monoclinic W2Gd2O9 in No. 14; r2SCAN+U; cell volume (Z = 4) 645.3 Å³; volume per atom 12.41 Å³
triclinic Nb6NiLi5O18 in No. 1; r²SCAN; cell volume 637.2 Å³; number of formula units Z 2; volume per atom 10.62 Å³
cubic Cd7MgTe8 in No. 216; r2SCAN+rVV10; cell volume 2204 Å³; number of formula units Z 4
monoclinic Ti2In2O7 in No. 12; PBEsol; cell volume 300.5 Å³; number of formula units Z 2
ThCr2Si2-type BaPd2As2 in I4/mmm; r²SCAN; cell volume 212.8 Å³; number of atoms in the cell 10
trigonal TiZr2Ba3O9 in No. 164; PBE; cell volume 215.4 Å³; number of atoms in the cell 15
tetragonal Al2Ti in No. 139; LDA; cell volume (Z = 2) 91.88 Å³
orthorhombic SbO3H in No. 43; r²SCAN; cell volume 1121 Å³; number of formula units Z 16
monoclinic PrClF2 in No. 11; r2SCAN+rVV10; cell volume (Z = 2) 142.6 Å³; volume per atom 17.83 Å³
SmAuGe in Cmc21; PBEsol; cell volume (12 atoms) 262.5 Å³; volume per atom 21.88 Å³
trigonal BAlAsSb in No. 156; PBEsol; cell volume (Z = 1) 81.62 Å³
triclinic In3TlH4Se4 in No. 1; HSE06+D3(BJ); cell volume (Z = 1) 280.2 Å³